| Formula | System | Theory | Lowest zone-centre optic mode frequency (negative when imaginary) [cm-1] | Average high-frequency dielectric constant | Static refractive index n(0) averaged over directions | experimental value |
|---|---|---|---|---|---|---|
| β-Al2TiO5 | uniaxially strained by -1.2% along [010] | DFT (PBEsol) | 174.4 | 4.155 | 2.038 | unstrained Al2TiO5 (orthorhombic, Cmcm): refractive index 2.04 (at 589 nm, greatest principal value) |